SnPbSi2S6 (P312, #149) | DFT-LDA | volume of the conventional unit cell: 223.4 Å³ | number of atoms in the cell: 10 | volume per atom: 22.34 Å³
GePTe3 (P21/m, #11) | r²SCAN+rVV10 | volume of the conventional unit cell: 268.3 Å³ | number of formula units Z: 2
YGa (Cmcm, #63) | GGA-PBEsol (remark: doubtful: it relaxed to a cell whose proportions differ from the given one's by over 8%) | volume of the conventional unit cell (8 atoms): 185.2 Å³ | volume per atom: 23.16 Å³
Al7N3Sb2As2 (P1) | r²SCAN | volume of the conventional unit cell (14 atoms): 244.7 Å³ | volume per atom: 17.48 Å³
In5Ga3As5Sb3 (R3m, #160) | PET-OMAD-S (machine-learned potential) | volume of the conventional unit cell (hexagonal axes): 1367 Å³ | number of formula units Z: 3
rock-salt TiC (Fm-3m, #225) | GFN1-xTB (tight binding) | volume of the conventional unit cell: 78.38 Å³ | number of atoms in the cell: 8
BaPdZnSi (R3m, #160) | HSE | volume of the conventional unit cell (hexagonal axes): 285.5 Å³ | number of formula units Z: 3
CaSeO3·6H2O (R3, #146) | r²SCAN+rVV10 | volume of the conventional unit cell (hexagonal axes, 69 atoms): 654.1 Å³
ZnBiS2I (C2/m, #12) | r²SCAN | volume of the conventional unit cell: 504.4 Å³ | number of atoms in the cell: 20 | volume per atom: 25.22 Å³
LaPt2As2 (P4/nmm) | r²SCAN | volume of the conventional unit cell: 198.2 Å³ | number of formula units Z: 2
Rb2SeO3 (P-3m1, #164) | r²SCAN+rVV10 | volume of the conventional unit cell (12 atoms): 252.2 Å³
Fe18C5 (P312, #149) | r²SCAN | volume of the conventional unit cell (23 atoms): 241.3 Å³
HfTe3O8 (Ia-3) | r²SCAN | volume of the conventional unit cell (96 atoms): 1464 Å³
NbHgI4 (C2/m, #12) | r²SCAN+D3(BJ) | volume of the conventional unit cell: 450.5 Å³ | number of atoms in the cell: 12
KSb4F13 (I-4) | r²SCAN | volume of the conventional unit cell: 581.0 Å³ | number of formula units Z: 2
Au2CuIn (Fm-3m) | PET-MAD-S 1.6 (machine-learned potential) | volume of the conventional unit cell (16 atoms): 271.0 Å³